Calculated properties

intermetallic Mg₃AgZn (Pmmn, orthorhombic) by r2SCAN meta-GGA => spectral width of the hyperbolic regime 0.00 eV, mean ε2 over 800–2500 nm (interband only, no Drude term) 41
rubidium sodium magnesium arsenide (RbNaMg₂As₂) (P4mm, tetragonal) by r2SCAN+rVV10 => average atomic basin volume of rubidium from Bader analysis 30.2 Å3, average atomic basin volume of sodium from Bader analysis 12.4 Å3, average atomic basin volume of magnesium from Bader analysis 6.8 Å3, average atomic basin volume of arsenic from Bader analysis 51.1 Å3
magnesium zinc nitride (Mg₂ZnN₂) (C2/m, monoclinic), (100) surface, 18.5 Å film by HSE06 hybrid DFT => E_vac − E_VBM 4.95 eV
PbNpO₂(TeO₃)₂ (C2/m, monoclinic) by HSE06 hybrid DFT => max. abs. magnetic moment per Np atom (within atomic spheres) 0.83 μB
KSi3As3 (Cmc21) by r2SCAN+rVV10 => bulk elastic modulus 31 GPa
intermetallic HfFeRhSn (F4̄3m, cubic) by r2SCAN+SOC => orbital moment μL of Fe for spins parallel to the c axis 0.048 μB, orbital moment μL of Rh for spins parallel to the c axis 0.021 μB
strontium chromium carbide (SrCr₂C₂) (I4/mmm, tetragonal), +1% biaxial strain in the (001) plane by DFT-LDA => net spin moment 0.00 μB/atom
C₁₀H₄O₂S₄ (P1̄, triclinic) by r2SCAN+D3(BJ) (remark: doubtful) => CBM effective mass 2.56 m_e
Pb₂Ag₂SeTeF₂ (P4mm, tetragonal) by DFT-LDA => CBM effective mass 0.54 m_e
aluminum selenide (Al₂Se₃) (Cc, monoclinic), Dy incorporated on the Al sublattice, site 4a at 0.03 0.25 0.5 by r2SCAN+rVV10 with HSE06 band edges (remark: 4f levels left out) => transition level ε(+/0) measured from the VBM 0.35 eV, transition level ε(+/0) measured down from the CBM 2.62 eV, transition level ε(0/2−) measured from the VBM 2.79 eV, transition level ε(0/2−) measured down from the CBM 0.17 eV
P63/mmc Ti(0001) on I41/a CaWO4(101) by r2SCAN+rVV10 with HSE06 band edges (remark: this method failed a lab check: a barrier's change between two metals on one substrate) => Schottky barrier Φn 0.422 eV, Schottky barrier Φp 5.16 eV
half-Heusler LiAlGe by r2SCAN+SOC => VB split-off energy 0.21 eV, spin-orbit-induced spin splitting in the valence band 0.00 meV, SOC-induced conduction-band spin splitting 0.00 meV
Y₃CTe₂ (C2/c, monoclinic) by r2SCAN+rVV10 => reflectivity (450 nm) 35 %, reflectivity (550 nm) 34 %, reflectivity (633 nm) 30 %, reflectivity (650 nm) 29 %
rock-salt CaO by HSE06 hybrid DFT => high-frequency dielectric constant ε∞ 3.34, optical index n 1.83, birefringence Δn 0.000, below-gap reflectance 0.086, αe 2.88 Å³ per formula unit [lab value: electronic permittivity 3.33 (rocksalt), refractive index 1.837 (cubic, 293 K)]
intermetallic Au₂Cu₄Sn₃Bi₃ (P3m1, trigonal), Zn incorporated on the Au sublattice (next to 6 Bi and 2 Cu), 1 in 6 by HSE06 hybrid DFT => density of electronic states g(E) within roughly 0.4 eV on either side of the Fermi level 0.361 states/eV per atom
1L-arsenene on an iridium oxide (110) electrode by r2SCAN+rVV10 (remark: the sheet didn't stay whole) => ideal work of separation (unrelaxed) 1.57 J/m^2, interlayer distance 1.47 Å, work function Φ of the contact 5.97 eV, E_vac(with sheet) − E_vac(without sheet) -1.62 eV